First-principles data

Calculations on Au2RhTi in P4/nmm with r2SCAN yield an interband ε2 (3 eV) of 23 and an interband ε2 (5 eV) of 6.5.